Calculated properties

Formula; Case; Method; ΔE_ads(H₂O) at the r²SCAN level [eV]; ΔE_ads(NH₃) at the r²SCAN level [eV]; r2SCAN adsorption energy difference (H₂O minus NH₃) [eV]
L12 TaRh₃ (110) surface; slab: large; DFT-r2SCAN; -0.73; -1.05; 0.316